{"formula": "CdN2Ti", "sg": "Pna21, No. 33", "xc": "DFT-PBEsol", "cell volume V (Z = 4) [Å³]": 220.1, "volume per atom [Å³]": 13.75}
{"formula": "MgCdO2", "sg": "R-3m", "xc": "PET-OMAD-S (machine-learned potential)", "volume of the conventional unit cell (hexagonal axes) [Å³]": 134.0, "number of atoms in the cell": 12, "volume per atom [Å³]": 11.16}
{"formula": "Ag2CdSiTe3Se", "sg": "Cm", "xc": "r2SCAN+rVV10", "unit-cell volume (Z = 2) [Å³]": 470.7, "volume per atom [Å³]": 29.42}
{"formula": "CuPtRh6", "sg": "C2/m, No. 12", "xc": "DFT-HSE06", "unit cell volume [Å³]": 216.4, "number of formula units Z": 2}
{"formula": "rutile F2Zn", "sg": "P42/mnm, No. 136", "xc": "MACE-MPA-0+D3(BJ) (machine-learned potential)", "volume of the unit cell (Z = 2) [Å³]": 72.29}
{"formula": "LaTiPt2Zn", "sg": "I-4m2", "xc": "DFT-r2SCAN", "cell volume V (10 atoms) [Å³]": 198.4, "volume per atom [Å³]": 19.84}
{"formula": "AuBa2La", "sg": "P4/mmm, No. 123", "xc": "DFT-PBEsol", "unit cell volume (Z = 1) [Å³]": 149.4}
{"formula": "As2Ni3", "sg": "Ibam, No. 72", "xc": "DFT-r2SCAN", "conventional cell volume (20 atoms) [Å³]": 263.8}
{"formula": "AgBa2La", "sg": "P4mm, No. 99", "xc": "DFT-r2SCAN", "cell volume [Å³]": 172.0, "number of atoms in the cell": 4}
{"formula": "tetragonal O3PbTi", "sg": "P4mm, No. 99", "xc": "DFT-r2SCAN", "unit cell volume [Å³]": 65.17, "number of atoms in the cell": 5}
{"formula": "ZrGe", "sg": "P63/mmc", "xc": "SevenNet-0 (machine-learned potential)", "remark": "doubtful: it relaxed to a cell whose proportions differ from the given one's by over 8%", "volume of the conventional unit cell [Å³]": 83.41, "number of formula units Z": 2}
{"formula": "AgHf", "sg": "P4/nmm, No. 129", "xc": "optB86b-vdW", "unit-cell volume (4 atoms) [Å³]": 76.44, "volume per atom [Å³]": 19.11}
{"formula": "AgCs2I6Lu", "sg": "Fm-3m, No. 225", "xc": "PET-OMAD-S+D3(BJ) (machine-learned potential)", "conventional cell volume [Å³]": 1552, "number of formula units Z": 4, "volume per atom [Å³]": 38.81}
{"formula": "Tl3La2MnS6", "sg": "C2/m", "xc": "r2SCAN+rVV10", "unit cell volume (24 atoms) [Å³]": 626.6}
{"formula": "Al2GaP3", "sg": "P3m1, No. 156", "xc": "GFN1-xTB (tight binding)", "unit cell volume (6 atoms) [Å³]": 130.6}
{"formula": "zinc-blende SnC", "sg": "F-43m", "xc": "WC", "unit cell volume [Å³]": 131.1, "number of atoms in the cell": 8}
{"formula": "brownmillerite Ca2Fe2O5", "xc": "vdW-DF3-opt2", "conventional cell volume [Å³]": 439.9, "number of atoms in the cell": 36}
{"formula": "PbSn3Te4", "sg": "Cmmm, No. 65", "xc": "DFT-r2SCAN", "volume of the conventional unit cell [Å³]": 528.2, "number of formula units Z": 2}
{"formula": "Au2MgMnN2Ni4", "sg": "I4/mmm, No. 139", "xc": "MACE-MPA-0 (machine-learned potential)", "remark": "not the ground state", "cell volume V [Å³]": 240.2, "number of atoms in the cell": 20}
{"formula": "Ba2O6PuTl", "sg": "C2/m, No. 12", "xc": "DFT-r2SCAN", "cell volume [Å³]": 361.4, "number of atoms in the cell": 20}
{"formula": "Ag3Cl4Cu", "sg": "I-42m, No. 121", "xc": "DFT-r2SCAN", "cell volume [Å³]": 394.3, "number of formula units Z": 2}
{"formula": "AgRbS4Sc2", "sg": "P-6m2, No. 187", "xc": "DFT-r2SCAN", "unit cell volume (Z = 1) [Å³]": 175.0}
{"formula": "Mn2S4Zn", "sg": "Fd-3m, No. 227", "xc": "PET-OMat-S (machine-learned potential)", "unit cell volume (Z = 8) [Å³]": 945.0}
{"formula": "Fe7InN2", "sg": "P4/mmm", "xc": "PET-OMat-S (machine-learned potential)", "conventional cell volume [Å³]": 113.0, "number of formula units Z": 1}
{"formula": "Al5NP4", "sg": "R3m, No. 160", "xc": "DFT-r2SCAN", "cell volume (hexagonal axes) [Å³]": 552.1, "number of atoms in the cell": 30}
{"formula": "β-Nb2N", "sg": "P-31m", "xc": "DFT-PBEsol", "volume of the conventional unit cell [Å³]": 118.1, "number of formula units Z": 3}
{"formula": "As2In2K2O", "sg": "C2/m, No. 12", "xc": "DFT-HSE06", "cell volume V (14 atoms) [Å³]": 367.6, "volume per atom [Å³]": 26.25}
{"formula": "AlB4Sc", "sg": "P6/mmm, No. 191", "xc": "DFT-PBEsol", "unit cell volume [Å³]": 54.36, "number of formula units Z": 1}
{"formula": "AgBiMg", "sg": "F-43m, No. 216", "xc": "r2SCAN+rVV10", "cell volume V (12 atoms) [Å³]": 293.0}
{"formula": "Bi2Hf3Sb", "sg": "Cmcm, No. 63", "xc": "DFT-PBEsol", "unit-cell volume (24 atoms) [Å³]": 559.7}
{"formula": "HfCu2In", "sg": "Fm-3m", "xc": "LDA+SOC", "unit-cell volume [Å³]": 243.6, "number of formula units Z": 4}
{"formula": "Br2CsO4Sb3", "sg": "Amm2, No. 38", "xc": "DFT-r2SCAN", "unit cell volume (Z = 2) [Å³]": 455.4}